First-principles data

## Sc3Mg2Ni2 in Cmmm
r2SCAN meta-GGA results
quadrupole coupling size (Ni): 16.7 MHz
highest NQR line (Ni): 9.19 MHz

## hexagonal HHfIn in P-6m2
r2SCAN meta-GGA results
quadrupole coupling size (In): 432 MHz
highest NQR line (In): 72.0 MHz
field gradient Vzz (H): -1.03 ×10²¹ V/m²
field gradient's asymmetry (H): 0.00
quadrupole coupling size (H): 0.071 MHz
highest NQR line (H): 0.054 MHz

## rhombohedral AuBi2Pd3Sb6 in R-3
r2SCAN meta-GGA results
quadrupole coupling size (Bi): 29.1 MHz
highest NQR line (Bi): 4.85 MHz
field gradient Vzz (Sb): -8.29 ×10²¹ V/m²
field gradient's asymmetry (Sb): 0.91
quadrupole coupling size (Sb): 109 MHz
highest NQR line (Sb): 29.2 MHz

## tetragonal GaIn2Sc9 in P4/mmm
r2SCAN meta-GGA results
quadrupole coupling size (Ga): 2.45 MHz
highest NQR line (Ga): 1.22 MHz

## tetragonal AsB2Ti5 in I4/mcm
r2SCAN meta-GGA results
quadrupole coupling size (As): 44.9 MHz
highest NQR line (As): 22.5 MHz

## triclinic KC3O5N4H in P-1
r2SCAN meta-GGA results
quadrupole coupling size (H): 0.193 MHz
highest NQR line (H): 0.148 MHz

## monoclinic Bi2K3LaTe6 in C2/m
r2SCAN+rVV10 results
quadrupole coupling size (Bi): 33.3 MHz
highest NQR line (Bi): 5.56 MHz

## orthorhombic Mn2NiRh5 in Pbam
r2SCAN meta-GGA results
quadrupole coupling size (Ni): 4.01 MHz
highest NQR line (Ni): 2.17 MHz